First-principles data

r2SCAN+rVV10 predicts that tetragonal BeAl2SiN4 in I-42m has a total magnetic moment of 0.00 μB per formula unit.
r2SCAN gives orthorhombic Ca4PtZn3 in Pmm2 a magnetic moment per formula unit of 0.00 μB.
r2SCAN gives Cu2FeNiO4 in P2/c (remark: another spin order may be lower) a magnetic moment per formula unit of 6.0 μB.
PBE0 predicts that H2CoO2 in C2/m has a M_tot of 0.00 μB per formula unit.
r2SCAN+U gives monoclinic FeO in P2/m a total spin moment of 0.00 μB/formula unit.
optB86b-vdW predicts that trigonal NbCrN2 in P3m1 (remark: another spin order may be lower) has a total magnetic moment per formula unit of 1.45 μB.
PBE predicts that tetragonal BaGaGeBi in I4/mmm has a net moment of 0.00 μB/formula unit.
r2SCAN predicts that rhombohedral Li2Zr3N4 in R3m has a magnetic moment per formula unit of 0.00 μB.
r2SCANh predicts that hexagonal LiMgSb in P6_3mc has a total spin moment of 0.00 μB/formula unit.
PBE+U predicts that orthorhombic CrCl2 in Pnnm (remark: in its own antiferromagnetic order) has a magnetic moment of 0.00 μB per formula unit.
r2SCAN predicts that rhombohedral TaAlCo3Cu in R3m (remark: another spin order may be lower) has a net magnetic moment of 3.99 μB/formula unit.
r2SCAN+rVV10 gives trigonal Rb2LiSc3S6 in P-3m1 a net magnetic moment of 0.00 μB per formula unit.
r2SCAN+rVV10 gives orthorhombic PtIn2GeS5 in Cmcm a magnetic moment per formula unit of 0.00 μB.
r2SCAN predicts that tetragonal Li2Co5GeB2 in P4/mbm (remark: the magnetic order is undecided) has a net moment of 0.58 μB/formula unit.
PBE+U predicts that tetragonal AgBiVO4 in P4_322 (remark: another spin order may be lower) has a net magnetic moment of 1.00 μB/formula unit.
r2SCAN predicts that Nb9O in Im-3m has a M_tot of 0.00 μB per formula unit.